Simulation summary

HSE06 run on Ca3Ge2As4 [P21/c], C on the As site (C_As), site 4e at 0.03 0.69 0.22 finished: (0/1-) defect level above the top of the valence band = 0.03 eV, (0/1-) defect level below the bottom of the conduction band = 1.19 eV
HSE06 run on high-temperature barium germanate, As on the Ge site (As_Ge) finished: (1+/1-) defect level above the top of the valence band = 3.89 eV, (1+/1-) defect level below the bottom of the conduction band = 1.60 eV
r2SCAN with HSE06 band edges run on Ta9VO25 [I-4], O vacancy (Vac_O), site 8g at 0.18 0.78 0.01 (remark: further charges may be stable) finished: (2+/1+) defect level above the top of the valence band = 3.12 eV, (2+/1+) defect level below the bottom of the conduction band = 0.93 eV
r2SCAN with HSE06 band edges run on praseodymium oxytelluride [I4/mmm], Pr self-interstitial (Pr_i) (remark: 4f levels left out) finished: (3+/2+) defect level above the top of the valence band = 1.20 eV, (3+/2+) defect level below the bottom of the conduction band = 1.16 eV, (2+/1+) defect level above the top of the valence band = 1.32 eV, (2+/1+) defect level below the bottom of the conduction band = 1.04 eV, (1+/0) defect level above the top of the valence band = 2.11 eV, (1+/0) defect level below the bottom of the conduction band = 0.26 eV